{"compound": "Ti4Zn", "space_group": "I4/mmm", "system": "neutral vacant Ti site (Va_Ti) (next to 12 Ti), 25-site supercell", "method": "HSE12s", "DOS within ~0.4 eV of E_F [states/eV per atom]": 0.779}
{"compound": "W8Fe", "space_group": "I4/mmm", "method": "DFT (r2SCAN)", "average volume of tungsten atoms by Bader partitioning [Å³]": 16.0, "average volume of iron atoms by Bader partitioning [Å³]": 11.9}
{"compound": "Cu2GaCrO4", "space_group": "P-3m1", "method": "r²SCAN+U", "mean phonon frequency ⟨ω⟩ for Cu atoms [cm^-1]": 166, "mean phonon frequency ⟨ω⟩ for Ga atoms [cm^-1]": 238, "mean phonon frequency ⟨ω⟩ for Cr atoms [cm^-1]": 320, "mean phonon frequency ⟨ω⟩ for O atoms [cm^-1]": 506}
{"compound": "P213 CoSi(110) on F-43m ZnS(110)", "method": "r²SCAN+rVV10", "remark": "this method failed a lab check: work of separation", "separation work [J/m^2]": 0.90}
{"compound": "BeO", "space_group": "P42/mnm", "system": "O self-interstitial (O_i)", "method": "r²SCAN with HSE06 band edges", "number of singly occupied orbitals in the +1 charge state": 1, "number of singly occupied orbitals in the 0 charge state": 0.00, "number of singly occupied orbitals in the -1 charge state": 1, "number of singly occupied orbitals in the -2 charge state": 0.00}
{"compound": "Ag2SeO4", "space_group": "Fddd", "system": "(001) surface, ending in 2 O over Ag2Se, from the bulk band edges", "method": "DFT (r2SCAN)", "surface ionization potential (IP) [eV]": 6.65}
{"compound": "Rb3RhF6", "space_group": "C2/m", "method": "r²SCAN + spin-orbit coupling", "split-off energy Δ_so [eV]": 0.24, "energy separation of the spin-split valence bands [meV]": 0.00, "valence-band spin-splitting strength α_v [eV Å]": 0.00, "CB spin splitting [meV]": 0.00, "spin-splitting coefficient α_CB [eV Å]": 0.00}
{"compound": "chalcopyrite MgSiAs2", "space_group": "I-42d", "method": "hybrid DFT (HSE06)", "HSE06 hole complexity factor": 0.9, "smallest eigenvalue of the HSE06 hole effective mass tensor [m₀]": 0.24, "largest principal hole effective mass (HSE06) [m₀]": 0.51, "HSE06 minimum direct VB1–VB2 splitting near the VBM [eV]": 0.23, "assured hole complexity factor calculated with the HSE06 hybrid functional": 0.9, "assured HSE06 hole DOS effective mass [m₀]": 0.35}
{"compound": "Sr2CoTaO6", "space_group": "Fm-3m", "method": "r²SCAN+U shifted to the HSE06 gap", "long-wavelength index of refraction": 2.16, "high-frequency relative permittivity": 4.66, "n(589 nm)": 2.22, "Abbe no.": 25, "photon energy hν at the 1 per micron onset of direct absorption [eV]": 4.08, "theoretical optical absorption onset relative to E_g [eV]": 0.11}
{"compound": "Ga2Al2N3Sb", "space_group": "Cmm2", "method": "hybrid DFT (HSE06)", "lowest zone-centre optic mode frequency (negative when imaginary) [cm^-1]": 102.7}
{"compound": "CsLaSnF6", "space_group": "P321", "method": "hybrid DFT (HSE06)", "theoretical energy band gap [eV]": 5.62}
{"compound": "monoclinic Nb6C5", "method": "DFT (r2SCAN)", "E_f [eV atom⁻¹]": -0.70}
{"compound": "Ca3Ru2Ga9", "space_group": "Immm", "system": "99Ru Mössbauer spectrum", "method": "DFT (r2SCAN)", "δ(Ru) relative to metallic Ru [mm/s]": -0.58, "nuclear quadrupole coupling constant of ruthenium [mm/s]": 0.30, "principal component of the electric field gradient at the ruthenium site [×10²¹ V/m²]": 3.91, "η_Q(Ru)": 0.99}
{"compound": "BaRuO3", "space_group": "Pn-3", "method": "DFT (r2SCAN)", "crystal density [g/cc]": 6.78, "energy relative to competing phases [meV/atom]": 164, "E_coh [eV atom⁻¹]": 5.25, "electronic DOS g(E_F) [per eV per atom]": 0.23}
{"compound": "Nd2(C3H2O6)3·6H2O", "space_group": "R32", "method": "hybrid DFT (HSE06)", "remark": "4f levels left out", "theoretical minimum vertical gap between the valence and conduction bands [eV]": 5.85}
{"compound": "Zr10In3Bi3", "space_group": "P-62m", "method": "DFT (r2SCAN)", "electronic density of states N(E_F) with SO coupling [per eV per atom]": 0.55}
{"compound": "ZrTaC2", "space_group": "P4/nmm", "method": "DFT (r2SCAN)", "volume [Å³/atom]": 12.0}
{"compound": "non-crystalline Al0.6Hf0.26Sr0.14O1.56", "method": "r²SCAN with HSE06's shift", "remark": "a learned potential made the glass", "theoretical Tauc band gap [eV]": 5.881, "n at 633 nm": 1.791}
{"compound": "Cs2CdBr2F2", "space_group": "I4/mmm", "method": "r²SCAN+rVV10", "volume [Å³/atom]": 27.4}
{"compound": "NaHgAsO4", "space_group": "Cmcm", "method": "DFT (r2SCAN)", "5d orbital population per Hg atom (occupied states)": 9.8, "DOS-weighted average of E − E_VBM over occupied Hg 5d states [eV]": -4.93, "4s orbital population per As atom (occupied states)": 0.5, "DOS-weighted average of E − E_VBM over occupied As 4s states [eV]": -8.18, "4p orbital population per As atom (occupied states)": 1.2, "DOS-weighted average of E − E_VBM over occupied As 4p states [eV]": -4.40}
{"compound": "CuAu3Zn4", "space_group": "R-3m", "method": "DFT (r2SCAN)", "D(E_F) [per eV per atom]": 0.24}
{"compound": "PtF4", "space_group": "Fdd2", "system": "holes", "method": "r²SCAN + spin-orbit coupling", "remark": "The undoped crystal's own electrons and holes change the coefficient by 10 μV/K or more up to 10¹⁸ per cm³ at 900 K, and the second set's often at heavier doping and lower temperature too. Those values hang on the gap, and on giving electrons and holes the same relaxation time. r2SCAN usually makes a gap too narrow. HSE06 gives these bands a gap of 3.33 eV; The holes are so heavy that they may hop rather than move in bands, which the calculation assumes", "(PF/τ)_max (300 K) [×10¹⁰ W/(m K² s)]": 6.9, "(PF/τ)_max (600 K) [×10¹⁰ W/(m K² s)]": 8.0, "(PF/τ)_max (900 K) [×10¹⁰ W/(m K² s)]": 8.5}
{"compound": "AgInSnSe4", "space_group": "Imma", "system": "300 K", "method": "r²SCAN+rVV10", "heat-carrier mean free path (median) [nm]": 61, "median group velocity of heat-carrying phonons [km/s]": 1.9, "τ_median of heat-conducting phonons [ps]": 27}
{"compound": "K2LiGaF6", "space_group": "Fm-3m", "system": "Li antisite on the K site (Li_K)", "method": "r²SCAN with HSE06 band edges", "number of singly occupied orbitals in the +1 charge state": 1, "number of singly occupied orbitals in the 0 charge state": 0.00, "number of singly occupied orbitals in the -2 charge state": 0.00}